{"formula": "RbNa2CuO2 (rubidium sodium copper oxide)", "sg": "I4mm, #107", "xc": "PBEsol", "conventional cell volume (12 atoms) [Å³]": 207.1}